## Pb₂HgO₂IBr [Cm, no. 8]
r2SCAN+rVV10 shifted to the HSE06 gap results
589 nm index of refraction with vibration direction nearly normal to (001): 2.44
index of refraction for b-polarized light (589 nm): 2.52
refractive index at 589 nm in a direction 8° from the a axis: 2.63

## Rb2TlPaF8 [I-4m2]
r2SCAN shifted to the HSE06 gap results
n_⊥c (λ = 589 nm): 1.60
refractive index n_c at 589 nm: 1.61